First-principles data

| Crystal | Symmetry | System | Method | Remark | Result |
|---|---|---|---|---|---|
| Sr2HfPbSe6 | P4mm | - | HSE06 hybrid DFT | - | calculated band-gap energy 0.0 eV |
| Sn5SeS4 | C2/m | hole transport | HSE06 with spin–orbit coupling | - | Seebeck coefficient (1e+18 cm⁻³ doping, 900 K) -11 μV K⁻¹; Seebeck coefficient (1e+19 cm⁻³ doping, 900 K) 15 μV K⁻¹; Seebeck coefficient (1e+20 cm⁻³ doping, 900 K) 131 μV K⁻¹; Seebeck coefficient (1e+21 cm⁻³ doping, 900 K) 74 μV K⁻¹ |
| Cu(111) on a Ca3SiO(100) substrate | - | - | r²SCAN+rVV10 with HSE06 band edges | this method failed a lab check: a barrier's change between two metals on one substrate | n-type Schottky barrier 0.882 eV; p-type Schottky barrier -0.329 eV |
| tin(II) monofluorophosphate | P21/c | electron carriers | HSE06 with spin–orbit coupling | - | Seebeck coefficient (1e+18 cm⁻³ doping, 300 K) -439 μV K⁻¹; Seebeck coefficient (1e+19 cm⁻³ doping, 300 K) -245 μV K⁻¹; Seebeck coefficient (1e+20 cm⁻³ doping, 300 K) -88 μV K⁻¹; Seebeck coefficient (1e+21 cm⁻³ doping, 300 K) -20 μV K⁻¹ |